| formula | space group | functional | magnetic moment [μ_B/atom] |
|---|---|---|---|
| Cs4AcO4 | C2/m, monoclinic | r²SCAN+rVV10 | 0.00 |
| Cu3Ir4O12 | Im-3, cubic | r²SCAN+U | 0.43 |
| PdSe | P42/m | r²SCAN | 0.00 |
| CuBeSCl | R3m | r²SCAN | 0.00 |